First-principles data

crystal; space group; case; method; remark; result; expt.
strontium nickel iron oxide (Sr₂NiFeO₆); Fm3̄m, #225; -; r²SCAN+U; -; "ΔE_hull 61 meV per atom; electronic DOS g(E_F) 0.35 per eV per atom; unrenormalised electronic heat capacity coefficient 8.3 mJ/(mol K²); density 5.72 g/cc"; -
titanium aluminum tin nitride (Ti₄AlSnN₂); P6̄m2, #187; -; DFT (r2SCAN); -; "ΔE_hull 22 meV per atom; cohesive energy (E_coh) 5.61 eV per atom; electronic DOS g(E_F) 0.46 per eV per atom; unrenormalised electronic heat capacity coefficient 8.64 mJ/(mol K²); density 5.55 g/cc; spin-orbit-corrected formation energy per atom -1.212 eV per atom"; -
CrB-type ThRh; -; -; DFT (r2SCAN); -; "ΔE_hull 0.0 meV per atom; cohesive energy (E_coh) 6.69 eV per atom; electronic DOS g(E_F) 0.58 per eV per atom; unrenormalised electronic heat capacity coefficient 2.74 mJ/(mol K²); density 11.99 g/cc; spin-orbit-corrected formation energy per atom -1.015 eV per atom"; formation enthalpy -232.6 kJ/mol (orthorhombic, 298 K)
CuSn with Fe on 2 of 10 Cu sites; -; -; DFT (r2SCAN); -; "excess volume relative to the pure elements -4.73 %; formation energy (E_form) -0.0088 eV/atom; energy above the convex hull of competing phases 0.0326 eV/atom"; -
silicon monotelluride (SiTe); Cmc2₁, #36; -; r²SCAN+rVV10; -; "lattice vibrational entropy at 50 K 12.2 J/(mol K); lattice vibrational entropy at 100 K 28.0 J/(mol K); lattice vibrational entropy at 200 K 51.6 J/(mol K); lattice vibrational entropy at 298 K 68.4 J/(mol K); lattice vibrational entropy at 600 K 101.2 J/(mol K); lattice vibrational entropy at 1000 K 126.2 J/(mol K)"; -
delafossite SmCuO₂; -; -; DFT (r2SCAN); -; "isochoric heat capacity C_V at T = 50 K 23.6 J/(mol K); isochoric heat capacity C_V at T = 100 K 44.4 J/(mol K); isochoric heat capacity C_V at T = 200 K 70.0 J/(mol K); isochoric heat capacity C_V at T = 298 K 82.4 J/(mol K); isochoric heat capacity C_V at T = 600 K 94.4 J/(mol K); isochoric heat capacity C_V at T = 1000 K 97.6 J/(mol K)"; -
lanthanum scandium nickel phosphide (LaScNiP₂); P6₃mc, #186; (101̄0) slab, thickness t = 6.9 Å; PBEsol+DMFT; -; Sommerfeld coefficient 7.480 mJ/(mol K²); -
zirconium tin oxide (ZrSnO₄); Pmmm, #47; -; r²SCAN, quasi-harmonic to first order, at constant pressure, with the electrons' part, if any; -; constant-pressure heat capacity C_p at room temperature computed with the r2SCAN functional 114.0 J/(mol K); -
calcium manganese zirconium oxide (Ca₂MnZrO₆); P2₁/c, #14; -; r²SCAN+U; -; "isochoric heat capacity C_V at T = 50 K 19 J/(mol K); isochoric heat capacity C_V at T = 100 K 72 J/(mol K); isochoric heat capacity C_V at T = 200 K 153 J/(mol K); isochoric heat capacity C_V at T = 298 K 194 J/(mol K); isochoric heat capacity C_V at T = 600 K 232 J/(mol K); isochoric heat capacity C_V at T = 1000 K 243 J/(mol K)"; -
alpha-LiAlO2; R-3m; -; DFT (r2SCAN); -; "isochoric heat capacity C_V at T = 50 K 1.6 J/(mol K); isochoric heat capacity C_V at T = 100 K 12.4 J/(mol K); isochoric heat capacity C_V at T = 200 K 45.6 J/(mol K); isochoric heat capacity C_V at T = 298 K 67.2 J/(mol K); isochoric heat capacity C_V at T = 600 K 89.6 J/(mol K); isochoric heat capacity C_V at T = 1000 K 96.0 J/(mol K)"; heat capacity 67.83 J/(mol K) (α, 298.15 K)
calcium indate (CaIn2O4); Pnma, #62; -; DFT (r2SCAN); -; "isochoric heat capacity C_V at T = 50 K 21.0 J/(mol K); isochoric heat capacity C_V at T = 100 K 61.6 J/(mol K); isochoric heat capacity C_V at T = 200 K 116.2 J/(mol K); isochoric heat capacity C_V at T = 298 K 142.1 J/(mol K); isochoric heat capacity C_V at T = 600 K 165.2 J/(mol K); isochoric heat capacity C_V at T = 1000 K 170.8 J/(mol K)"; -
Y3CoAl; C2/m; -; DFT (r2SCAN); -; "ΔE_hull 90 meV per atom; cohesive energy (E_coh) 4.31 eV per atom; electronic DOS g(E_F) 0.67 per eV per atom; unrenormalised electronic heat capacity coefficient 7.95 mJ/(mol K²); density 4.72 g/cc"; -
Co₄₉Fe₂₄Zr₁₅Si₁₂ metallic glass; -; -; DFT (r2SCAN); a learned potential made the glass; "phonon entropy S_ph (T = 300 K) 3.58 k_B per atom; ZPE 37.0 meV per atom"; -
silver tantalum fluoride (AgTa₂F₁₂); P1̄, #2; -; r²SCAN+rVV10; -; "lattice vibrational entropy at 50 K 60 J/(mol K); lattice vibrational entropy at 100 K 150 J/(mol K); lattice vibrational entropy at 200 K 303 J/(mol K); lattice vibrational entropy at 298 K 417 J/(mol K); lattice vibrational entropy at 600 K 651 J/(mol K); lattice vibrational entropy at 1000 K 836 J/(mol K)"; -
copper manganese chromium selenide (Cu₂MnCr₃Se₈); R3̄m, #166; -; DFT (r2SCAN); -; "ΔE_hull 0.0 meV per atom; cohesive energy (E_coh) 3.68 eV per atom; electronic DOS g(E_F) 0.30 per eV per atom; unrenormalised electronic heat capacity coefficient 9.8 mJ/(mol K²); density 5.75 g/cc"; -
LiLa2ReO6; P21/c; -; DFT (r2SCAN); -; "lattice vibrational entropy at 50 K 19 J/(mol K); lattice vibrational entropy at 100 K 63 J/(mol K); lattice vibrational entropy at 200 K 152 J/(mol K); lattice vibrational entropy at 298 K 225 J/(mol K); lattice vibrational entropy at 600 K 380 J/(mol K); lattice vibrational entropy at 1000 K 502 J/(mol K)"; -